We ran the bands' velocities (r2SCAN, with PBEsol's spin-orbit correction) on D019 Ir<sub>3</sub>W (spin-orbit: if heavy) and found that its plasma frequency ω<sub>p</sub> (r²SCAN, with any spin-orbit correction) is 4.57 eV.

When rutile IrO<sub>2</sub> is calculated with the bands' velocities (r2SCAN, with PBEsol's spin-orbit correction), the plasma frequency ω<sub>p</sub> (r²SCAN, with any spin-orbit correction) is 3.32 eV.

We ran the bands' velocities (r2SCAN, with PBEsol's spin-orbit correction) on KBaCu2Sb2 (Pnnm) and found that its plasma frequency ω<sub>p</sub> (r²SCAN, with any spin-orbit correction) is 3.19 eV.

We ran the bands' velocities (r2SCAN, with PBEsol's spin-orbit correction) on Pt3Cu4Zn (Pmmm) (spin-orbit: if heavy) and found that its plasma frequency ω<sub>p</sub> (r²SCAN, with any spin-orbit correction) is 5.52 eV.